DFT results

| Compound | Symmetry | Case | Theory | Remark | Result |
|---|---|---|---|---|---|
| MgBeSn2As4 | I-4 | vanadium at the Sn position, 2d site at (0, 0.5, 0.75) | r²SCAN+rVV10 with HSE06 band edges | - | (0/+1) thermodynamic transition level above the valence band edge 0.02 eV; (0/+1) thermodynamic transition level below the conduction band edge 1.25 eV; (−1/0) thermodynamic transition level above the valence band edge 0.35 eV; (−1/0) thermodynamic transition level below the conduction band edge 0.92 eV |
| ZrPdZn | Immm | - | DFT (r2SCAN) | - | shortest Zn–Zn bond length 2.58 Å; NN Pd–Zn separation 2.59 Å; shortest Zr–Zr bond length 2.76 Å |
| Mg4Pd3As | R-3m | - | DFT (r2SCAN) | - | real part of the dielectric constant at a wavelength of 633 nm -10; optical dielectric constant (imaginary part, 633 nm) 19 |
| C14 Laves phase CsNa2 | - | - | DFT (r2SCAN) | - | formation enthalpy 0.00 eV atom⁻¹ |
| V12Rh3Ir | Pmmm | - | DFT (r2SCAN) | - | unscreened free-electron (Drude) plasma energy 3.73 eV; lowest unscreened intraband plasma energy over electric-field directions 3.65 eV; lowest volume plasmon energy E_p 10.86 eV; LSPR quality factor −ε′/ε″ (λ = 633 nm) 0.29; solar absorptance α_s (opaque) 33 %; T_lum (film thickness 10 nm) 12 % |
| RuAg2Zn5 | I4/mmm | - | DFT (r2SCAN) | - | electronic density of states at the Fermi level N(E_F) 0.33 per eV per atom |
| PtAu2 | P-3m1 | - | HISS | - | computed energy gap 0.00 eV |
| MgTeF6 | R-3 | - | hybrid DFT (HSE06) | - | computed direct band gap 5.74 eV; computed E_g^SOC 5.51 eV; computed E_g^dir (with SOC) 5.53 eV |
| Mg30CoTiO32 | P4/mmm | - | r²SCAN+U shifted to the HSE06 gap | - | computed excess of the optical onset over the energy gap 0.41 eV; photon energy at which the direct absorption coefficient reaches 10 μm⁻¹ 2.84 eV; direct absorption coefficient at 589 nm 0.00 per μm; theoretical maximum power conversion efficiency of a 0.5 μm thick solar cell from direct absorption 3.3 % |
| junction between GaAs0.125Sb0.875 and ZnTe grown on GaSb(110) | - | - | HSE06 + SOC | this method failed a lab check: barrier for electrons | electron barrier from GaAs0.125Sb0.875 into ZnTe 0.805 eV |
| Na2Fe(AsO4)(CO3) | P2_1/m | - | r²SCAN+U | - | distance to the convex hull 13 meV/atom; ρ 3.15 g/cc |
| ScIrSi3 | I4mm | - | hybrid DFT (HSE06) | - | K_0 145 GPa |
| Ba2MgP2 | Cmc21 | holes | HSE06 + SOC | - | largest ratio of power factor to scattering time at 300 K with a thermopower of at least 100 μV/K in magnitude 4.4 ×10¹⁰ W/(m K² s) |
| BaAl2O4 | P6322 | holes | r²SCAN + SOC | - | 600 K Seebeck coefficient when doped to 1e+18 carriers per cubic centimeter 818 uV/K; 600 K Seebeck coefficient when doped to 1e+19 carriers per cubic centimeter 619 uV/K; 600 K Seebeck coefficient when doped to 1e+20 carriers per cubic centimeter 420 uV/K; 600 K Seebeck coefficient when doped to 1e+21 carriers per cubic centimeter 219 uV/K |
| CaSiN2 | I-42d | - | hybrid DFT (HSE06) | - | a 5.219 Å; lattice parameter c 7.034 Å; ρ 3.334 g/cc; avg. NN distance r_NN 1.918 Å |
| ordered Hf0.5Zr0.5PtSe2Te2 | C2/m | - | r²SCAN+rVV10 | - | K_0 36 GPa |